First-principles data

We ran DFT (PBEsol) on LaSc₄ (I4/mmm) (+1.2% uniaxial strain parallel to [001]) and found that its lowest optical phonon frequency at Γ (imaginary shown as negative) is 58.66 cm-1.